HSE run on TmAgS2 (space group I4_1md) (remark: 4f levels left out) finished: calculated band gap = 1.89 eV
r²SCAN run on Nb4Mo3Cr (space group P4/mmm) finished: electrons per atom (filled shells, Nb 4d) = 4.2, band centre from the Fermi level (filled shells, Nb 4d) = -2.11 eV, electrons per atom (filled shells, Mo 4d) = 5.3, band centre from the Fermi level (filled shells, Mo 4d) = -2.03 eV, electrons per atom (filled shells, Cr 3d) = 5.1, band centre from the Fermi level (filled shells, Cr 3d) = -1.52 eV
r²SCAN run on ZrSi3C4 (space group R3m), lattice fixed to that of TiSi3C4 finished: mean distance to the nearest neighbour = 1.876 Å, mean distance from the Zr site to its 4 nearest neighbours = 2.086 Å
r²SCAN run on La3(TeO6)(BO3) (space group P6_3) finished: rms displacement at 298 K (O, c) = 0.094 Å, rms displacement at 298 K (O, perpendicular to c) = 0.093 Å
r²SCAN run on Ca3AgAu4 (space group P4/mmm) finished: states at the Fermi level per eV per atom of its element (Ca 3d) = 0.37, states at the Fermi level per eV per atom of its element (Ag 4d) = 0.019, states at the Fermi level per eV per atom of its element (Au 5d) = 0.037
r²SCAN+rVV10 run on BaSrNiCu (space group R3m) finished: permittivity at 633 nm (ε1) = -0.39, permittivity at 633 nm (ε2) = 14
HSE run on β-lithium phosphate, Zn_Li defect, 4b position, fractional coordinates 0.25, 0.33, 0.5 finished: transition level above valence band (+1/-1) = 6.16 eV, transition level below conduction band (+1/-1) = 1.85 eV
r²SCAN+rVV10 run on C8H6O6Pb (space group P-1) finished: electron mass (at 21° from the normal to the bc plane) = 2.6 m_e, electron mass (at 23° from [110]) = 4.3 m_e, electron mass (at 4° from c) = 8.6 m_e
LDA (VWN) run on B2 cobalt aluminide finished: density of states within about 0.4 eV of the Fermi level = 0.482 states/eV per atom
r²SCAN run on NaTl-type LiZn (space group Fd-3m), (100) surface, ending in LiZn over LiZn finished: surface energy = 0.91 J/m2
r²SCAN run on Ta5Ru4Rh (space group P4/mmm) finished: states at the Fermi level = 0.76 per eV per atom
r²SCAN+rVV10 run on Dy4Hg5Zn2 (space group P2/m) finished: volume = 23.2 Å³/atom
r²SCAN run on TiMoCu (space group P4/nmm) finished: volume = 14.5 Å³/atom
r²SCAN run on Fe2Ni3Pt2 (space group C2/m) finished: volume = 12.5 Å³/atom
r²SCAN run on ZrTaRu2 (space group P4/mmm) finished: magnetisation = 0.065 T, spin polarisation at Fermi level = 48 %
r²SCAN run on SrIn4Ga3 (space group P4/mmm) finished: field gradient Vzz (Sr) = 0.14 ×10²¹ V/m², field gradient's asymmetry (Sr) = 0.00, quadrupole coupling size (Sr) = 1.03 MHz, highest NQR line (Sr) = 0.172 MHz, field gradient Vzz (In) = -5.71 ×10²¹ V/m², field gradient's asymmetry (In) = 0.18